Computed values

[r2SCAN + spin-orbit coupling] orthorhombic Cr2S2ICl [Pmm2, No. 25]: magnetic anisotropy constant K = 0.23 MJ/m³, magnetic anisotropy field H_K = 1.1 T, magnetic hardness parameter = 1.05, BH_max limit = 52 kJ/m³, spin-only magnetisation = 0.51 T
[r2SCAN + spin-orbit coupling] triclinic C16H20Cl2FeMnN6O2 [P-1, No. 2]: magnetic anisotropy constant K = 0.0093 MJ/m³, MCA energy = 0.027 meV per magnetic atom, spin-only magnetisation = 0.13 T
[r2SCAN + spin-orbit coupling] Sc2Mn3Co [C2/m]: magnetic anisotropy constant K = 0.84 MJ/m³, MCA energy = 0.12 meV per magnetic atom, magnetic anisotropy field H_K = 7.2 T, magnetic hardness parameter = 3.50, BH_max limit = 17 kJ/m³, spin-only magnetisation = 0.29 T
[r2SCAN + spin-orbit coupling] tetragonal intermetallic NiRh3Pt4 [I4/mmm, No. 139]: magnetic anisotropy constant K = 2.52 MJ/m³, MCA energy = 0.60 meV per magnetic atom, magnetic anisotropy field H_K = 13 T, magnetic hardness parameter = 3.54, BH_max limit = 50 kJ/m³, spin-only magnetisation = 0.50 T
[r2SCAN + spin-orbit coupling] rhombohedral RbMnN3O6 [R3, No. 146]: magnetic anisotropy constant K = 0.022 MJ/m³, MCA energy = 0.019 meV per magnetic atom
[r2SCAN + spin-orbit coupling] rhombohedral intermetallic Ni3Ir2 [R-3m, No. 166]: magnetic anisotropy constant K = 14.1 MJ/m³, MCA energy = 1.8 meV per magnetic atom, magnetic anisotropy field H_K = 54 T, magnetic hardness parameter = 6.40, BH_max limit = 86 kJ/m³, spin-only magnetisation = 0.66 T
[r2SCAN + spin-orbit coupling] CrNi2Pt [I-4m2]: magnetic anisotropy constant K = -4.81 MJ/m³, MCA energy = -1.5 meV per magnetic atom
[r2SCAN + spin-orbit coupling] Co2Rh3Pt4 [C2/m]: magnetic anisotropy constant K = 2.86 MJ/m³, MCA energy = 1.1 meV per magnetic atom, magnetic anisotropy field H_K = 9.2 T, magnetic hardness parameter = 2.42, BH_max limit = 123 kJ/m³, spin-only magnetisation = 0.78 T
[r2SCAN + spin-orbit coupling] hexagonal scandium iron aluminum germanide Sc3FeAl3Ge2 [P-62m, No. 189]: magnetic anisotropy constant K = 0.054 MJ/m³, MCA energy = 0.051 meV per magnetic atom
[r2SCAN + spin-orbit coupling] tetragonal Fe6GeSi [P4/mmm, No. 123]: magnetic anisotropy constant K = 0.031 MJ/m³, MCA energy = 0.0031 meV per magnetic atom, spin-only magnetisation = 1.88 T